Simulation summary

| crystal | symmetry | theory | result |
|---|---|---|---|
| Fe4Rh5Cu | P4/mmm | r2SCAN | rigidity modulus 98.1 GPa; tensile modulus 255 GPa; Poisson's coefficient ν 0.30; mass per unit volume 10 g cm⁻³; incompressibility K 214 GPa; universal anisotropy 0.49 |
| CsTaSBr4 | C2 | r2SCAN | rigidity modulus 5 GPa; tensile modulus 14 GPa |
| Ta6VW | I4/mmm | r2SCAN | rigidity modulus 77.1 GPa; tensile modulus 205 GPa; Poisson's coefficient ν 0.33; mass per unit volume 15.8 g cm⁻³; incompressibility K 203 GPa; universal anisotropy 0.05 |
| ordered Ba0.5Sr0.25Ca0.25S | P2/m | r2SCAN+rVV10 | rigidity modulus 31.1 GPa; tensile modulus 77.8 GPa; Poisson's coefficient ν 0.25; mass per unit volume 3.84 g cm⁻³; incompressibility K 51.5 GPa; universal anisotropy 0.68 |
| Sc2ZrSe4 | C2/m | r2SCAN | rigidity modulus 38.0 GPa; tensile modulus 96.0 GPa; Poisson's coefficient ν 0.26; mass per unit volume 5.05 g cm⁻³; incompressibility K 66.3 GPa; universal anisotropy 0.54 |
| Cu2CdSiSeS3 | Cm | r2SCAN | rigidity modulus 29.7 GPa; tensile modulus 79.0 GPa; Poisson's coefficient ν 0.33; mass per unit volume 4.63 g cm⁻³; incompressibility K 77.3 GPa; universal anisotropy 0.82 |
| Ti3Cu2Ga4 | C2/m | r2SCAN | rigidity modulus 86.4 GPa; tensile modulus 213 GPa; Poisson's coefficient ν 0.23; mass per unit volume 6.92 g cm⁻³; incompressibility K 133 GPa; universal anisotropy 0.06 |
| Ca2PdPt2 | Immm | r2SCAN | rigidity modulus 35.6 GPa; tensile modulus 95.2 GPa; Poisson's coefficient ν 0.34; mass per unit volume 9.18 g cm⁻³; incompressibility K 93.8 GPa; universal anisotropy 1.3 |
| Ba3Zn3Ga2 | Cmcm | r2SCAN | rigidity modulus 11.5 GPa; tensile modulus 30.3 GPa; Poisson's coefficient ν 0.32; mass per unit volume 5.34 g cm⁻³; incompressibility K 27.5 GPa; universal anisotropy 2.2 |
| Ca2Au3Al | Cm | r2SCAN | rigidity modulus 21.3 GPa; tensile modulus 58.2 GPa; Poisson's coefficient ν 0.36; mass per unit volume 8.82 g cm⁻³; incompressibility K 69.2 GPa; universal anisotropy 0.66 |
| KMn(SeO4)2 | P-1 | r2SCAN | rigidity modulus 21.8 GPa; tensile modulus 53.5 GPa; Poisson's coefficient ν 0.23; mass per unit volume 3.56 g cm⁻³; incompressibility K 26.6 GPa; universal anisotropy 1.2 |
| NiSbAsO6 | P-31c | r2SCAN+U | rigidity modulus 83.0 GPa; tensile modulus 212 GPa; Poisson's coefficient ν 0.28; mass per unit volume 6.13 g cm⁻³; incompressibility K 150 GPa; universal anisotropy 0.52 |